Calculated properties

## Br2CdSb2 in #166
r²SCAN+D4 results
net magnetization: 0.00 Bohr magnetons per atom

## Hf2Ir3Mg2 in #166
r2SCAN meta-GGA results
principal EFG component V_zz at the Mg site: -1.51 ×10²¹ V/m²
η of the EFG at Mg: 0.00
modulus of the magnesium nuclear quadrupole coupling e²Qq/h: 7.26 MHz
position of the highest-frequency peak in the magnesium NQR spectrum: 2.18 MHz
η of the EFG at Hf: 0.00

## Cu4Pd2Ti in #12, at the lattice parameters of TiPd2Au4
DFT-LDA results
calculated band gap: 0.00 eV

## Ag5AuSr6 in #65
r2SCAN meta-GGA results
reflectance trough wavelength: 630 nm
dip reflectance: 37 %

## ordered NiIn0.2Al0.8 in #123
r2SCAN meta-GGA results
atomic volume: 12.4 Å3/atom

## O7SbScY2 in #74
r2SCAN meta-GGA results
ΔE_hull: 0.0 meV per atom
cohesive energy (E_coh): 6.38 eV atom⁻¹
D_calc: 5.47 g/cc
formation enthalpy with spin-orbit coupling: -3.220 eV atom⁻¹

## CoGaTa in #187
r2SCAN meta-GGA results
modulus of the Co atomic spin moment with SO coupling: 0.86 μ_B

## P-copper(I) tetrathiomolybdate, F dopant on a S site, growth conditions most conducive to defect formation
r²SCAN+rVV10 with HSE06 band edges results
formation energy ΔE_f with the Fermi level at the center of the bandgap: 1.45 eV

## B6CaHfO18Sr6 in #148, vacant B site, growth conditions most conducive to defect formation
r²SCAN with HSE06 band edges results
remark: further charges may be stable
formation energy ΔE_f with the Fermi level at the center of the bandgap: 2.30 eV

## Mn5Si in C2/m
r2SCAN meta-GGA results
shear modulus μ: 81.1 GPa
Young's modulus E: 196 GPa
Poisson's ratio σ: 0.21
D_calc: 6.69 g/cc
B: 113 GPa
universal anisotropy index A^U: 1.2

## Cu2NiSc in #119
r2SCAN meta-GGA results
R at λ = 450 nm: 54 %
R at λ = 550 nm: 54 %
R at λ = 633 nm: 56 %
R at λ = 650 nm: 56 %

## Bi6SnTe10 in #166
r²SCAN+rVV10 results
minimum bismuth–tellurium bond distance d_min: 3.06 Å
minimum tin–tellurium bond distance d_min: 3.15 Å

## RuTaZr in #107, (110) slab, t_film = 11.3 Å
r²SCAN+SOC results
remark: doubtful: it includes the strain energy of another functional's geometry
surface formation energy: 2.34 J/m2

## Si2Y6Zn in #71
r2SCAN meta-GGA results
resistivity–mean free path product along the worst axis: 68.7 ×10⁻¹⁶ Ω m²

## AuBi2Ni in #164, (0001) slab, terminated by a half layer of Au, with Bi beneath
r2SCAN meta-GGA results
mean in-plane tensile surface stress: 1.7 N/m

## CuNdSb2 in #129
r2SCAN meta-GGA results
resistivity temperature coefficient α at room temperature: 0.35 % per K
volume resistivity at 77 K: 4.6 micro-ohm cm
lowest 8 nm nanowire resistivity among the three axes at room temperature: 37 micro-ohm cm
300 K current-weighted mean free path of conduction electrons: 8.9 nm
Drude relaxation time at room temperature: 8.5 fs
κ_el at room temperature from the Wiedemann–Franz relation: 32 W/(m K)